First-principles data

Crystal  Space group  Case  Functional  Electronic heat capacity coefficient γ [mJ/(mol K²)]
GdNiO3(100) surface  Pnma, #62  t_film = 10.9 Å  PBEsol+DMFT  25.275